[DD-RSH-CAM] Ag2Ti4O9 (#12), substitutional niobium on the titanium site, atomic position 4i: 0.39, 0, 0.14 (remark: further charges may be stable): charge-state transition level (1+/0) referenced to the VBM = 2.82 eV
[DFT-HSE06] tungstia (#60), substitutional sulfur on the oxygen site, Wyckoff position 8d at (0.22, 0.49, 0.01) (remark: further charges may be stable): charge-state transition level (4+/0) referenced to the VBM = 2.55 eV, charge-state transition level (4+/0) under the CBM = 0.32 eV
[DFT-HSE06] orthorhombic MgB12C2, boron vacancy, site multiplicity 8, Wyckoff letter h, frac. coords 0 0.09 0.68 (remark: further charges may be stable): charge-state transition level (1−/2−) referenced to the VBM = 2.43 eV, charge-state transition level (1−/2−) under the CBM = 0.51 eV
[DFT-HSE06] osmium sesquisilicide (#60), hydrogen interstitial: charge-state transition level (1+/0) referenced to the VBM = 1.42 eV, charge-state transition level (1+/0) under the CBM = 0.00 eV
[DFT-r2SCAN] hafnium zirconate (#7), substitutional strontium on the hafnium site next to substitutional tantalum on the hafnium site, long-range-ordered alloy (remark: the host may rearrange around Sr_Hf–Ta_Hf(+2); the host may rearrange around Sr_Hf–Ta_Hf(+1)): charge-state transition level (2+/1+) referenced to the VBM = -0.07 eV
[DFT-r2SCAN] amorphous Si33.33O66.67, zinc interstitial, site-averaged (remark: the same calculation in HSE06 failed its lab check; a learned potential made the glass): charge-state transition level (2+/1+) referenced to the VBM = 1.96 eV, charge-state transition level (1+/0) referenced to the VBM = 2.60 eV
[DD-RSH-CAM] rutile (titanium(IV) oxide), substitutional indium on the titanium site (remark: further charges may be stable): charge-state transition level (0/1−) referenced to the VBM = 0.86 eV, charge-state transition level (0/1−) under the CBM = 3.21 eV
[DD-RSH-CAM] AgZnAlF6 (#163), zinc antisite on the silver site: charge-state transition level (1+/0) referenced to the VBM = 6.67 eV, charge-state transition level (1+/0) under the CBM = 2.01 eV, charge-state transition level (0/1−) referenced to the VBM = 7.52 eV, charge-state transition level (0/1−) under the CBM = 1.17 eV
[DFT-HSE06] Ba7Zr(BO3)6 (#148), substitutional beryllium on the boron site: charge-state transition level (1+/0) referenced to the VBM = 0.75 eV, charge-state transition level (1+/0) under the CBM = 4.99 eV, charge-state transition level (0/1−) referenced to the VBM = 1.25 eV, charge-state transition level (0/1−) under the CBM = 4.49 eV
[r2SCAN with HSE06 band edges] double perovskite Ba2ZnMoO6, hydrogen interstitial (remark: further charges may be stable): charge-state transition level (1+/0) referenced to the VBM = 2.97 eV, charge-state transition level (1+/0) under the CBM = 0.66 eV
[DFT-HSE06] Mg2CdZnS4 (#121), zinc vacancy (remark: further charges may be stable): charge-state transition level (2+/0) referenced to the VBM = 0.89 eV, charge-state transition level (2+/0) under the CBM = 2.57 eV, charge-state transition level (0/2−) referenced to the VBM = 1.57 eV, charge-state transition level (0/2−) under the CBM = 1.89 eV
[DFT-r2SCAN] 4H-SiC (P63mc), C on Si's site next to vanadium (V, which isn't a vacancy) on Si's site: charge-state transition level (1+/0) referenced to the VBM = 0.83 eV, charge-state transition level (0/1−) referenced to the VBM = 1.83 eV
[DFT-HSE06] Ag2MgGeO4 (#82), substitutional aluminum on the germanium site: charge-state transition level (0/1−) referenced to the VBM = 0.72 eV, charge-state transition level (0/1−) under the CBM = 1.26 eV
[DFT-HSE06] Be2GeSiAs4 (#82), substitutional lithium on the beryllium site, Wyckoff 2c, x = 0, y = 0.5, z = 0.25: charge-state transition level (0/1−) referenced to the VBM = 0.04 eV, charge-state transition level (0/1−) under the CBM = 1.21 eV
[DFT-HSE06] magnesium monoxide, substitutional fluorine on the oxygen site next to an oxygen vacancy: charge-state transition level (3+/2+) referenced to the VBM = 2.16 eV, charge-state transition level (3+/2+) under the CBM = 4.38 eV, charge-state transition level (2+/1+) referenced to the VBM = 3.30 eV, charge-state transition level (2+/1+) under the CBM = 3.24 eV
[r2SCAN+rVV10 with HSE06 band edges] CaZn2Sb2 (#164), substitutional lithium on the calcium site: charge-state transition level (0/1−) referenced to the VBM = 0.01 eV, charge-state transition level (0/1−) under the CBM = 0.49 eV
[DFT-HSE06] theta-aluminum(III) oxide, substitutional magnesium on the aluminum site next to substitutional nitrogen on the oxygen site: charge-state transition level (1−/2−) referenced to the VBM = 3.41 eV, charge-state transition level (1−/2−) under the CBM = 3.16 eV
[r2SCAN with HSE06 band edges] BaSnSi3O9 (#188), barium vacancy (remark: further charges may be stable): charge-state transition level (1−/2−) referenced to the VBM = 2.01 eV, charge-state transition level (1−/2−) under the CBM = 3.79 eV
[DFT-HSE06] larnite (calcium orthosilicate), hydrogen interstitial: charge-state transition level (1+/1−) referenced to the VBM = 4.17 eV, charge-state transition level (1+/1−) under the CBM = 2.47 eV
[DFT-HSE06] zinc telluride, tellurium vacancy: charge-state transition level (2+/0) referenced to the VBM = 0.98 eV, charge-state transition level (2+/0) under the CBM = 1.34 eV
[r2SCAN with HSE06 band edges] orthorhombic magnesium silicon nitride, hydrogen interstitial: charge-state transition level (1+/1−) referenced to the VBM = 3.35 eV, charge-state transition level (1+/1−) under the CBM = 2.18 eV
[DFT-HSE06] alpha-tellurium(IV) oxide (#92), oxygen self-interstitial (remark: further charges may be stable): charge-state transition level (0/2−) referenced to the VBM = 1.66 eV, charge-state transition level (0/2−) under the CBM = 2.50 eV
[r2SCAN with HSE06 band edges] Cu2MgSiS4 (#121), substitutional fluorine on the sulfur site: charge-state transition level (1+/1−) referenced to the VBM = 1.70 eV, charge-state transition level (1+/1−) under the CBM = 1.27 eV
[r2SCAN+rVV10 with HSE06 band edges] Sr3AlSb3 (#64), aluminum vacancy (remark: further charges may be stable): charge-state transition level (1+/1−) referenced to the VBM = 0.12 eV, charge-state transition level (1+/1−) under the CBM = 0.91 eV, charge-state transition level (1−/2−) referenced to the VBM = 0.42 eV, charge-state transition level (1−/2−) under the CBM = 0.61 eV, charge-state transition level (2−/3−) referenced to the VBM = 0.64 eV, charge-state transition level (2−/3−) under the CBM = 0.39 eV
[DFT-r2SCAN] diamond (carbon), substitutional aluminum atom next to a substitutional beryllium atom: charge-state transition level (1+/0) referenced to the VBM = 0.19 eV, charge-state transition level (0/1−) referenced to the VBM = 0.92 eV
[DFT-r2SCAN] amorphous Zr16.67Si16.67O66.67, substitutional lanthanum on the zirconium site, site-averaged (remark: the same calculation in HSE06 failed its lab check; a learned potential made the glass): charge-state transition level (0/1−) referenced to the VBM = 0.75 eV
[r2SCAN with HSE06 band edges] AgIn(SO4)2 (#12), substitutional fluorine on the oxygen site, atomic position 4i: 0.27, 0, 0.11: charge-state transition level (1+/1−) referenced to the VBM = 2.34 eV, charge-state transition level (1+/1−) under the CBM = 1.97 eV
[DD-RSH-CAM] gallium mononitride, silver interstitial (remark: further charges may be stable): charge-state transition level (1+/0) referenced to the VBM = 3.60 eV, charge-state transition level (1+/0) under the CBM = 0.03 eV
[DD-RSH-CAM] CdGaSbSe (#160), substitutional carbon on the antimony site: charge-state transition level (0/1−) referenced to the VBM = 0.03 eV, charge-state transition level (0/1−) under the CBM = 1.11 eV
[DD-RSH-CAM] NaW2O5(AsO4) (P212121), As vacancy: charge-state transition level (2−/5−) referenced to the VBM = 3.34 eV, charge-state transition level (2−/5−) under the CBM = 1.35 eV
[DFT-HSE06] Sc2WO6 (#136), tungsten self-interstitial (remark: further charges may be stable): charge-state transition level (1+/0) referenced to the VBM = 3.38 eV
[r2SCAN+rVV10 with HSE06 band edges] trigonal Te (P3121), interstitial Li: charge-state transition level (1+/0) referenced to the VBM = 0.60 eV, charge-state transition level (1+/0) under the CBM = 0.00 eV